| Formula | Space group | Functional | Ce spin moment [μB] | Co spin moment [μB] |
|---|---|---|---|---|
| hexagonal cerium cobalt boride (CeCo3B2) | No. 191 | optB88-vdW | 0.00 | 0.00 |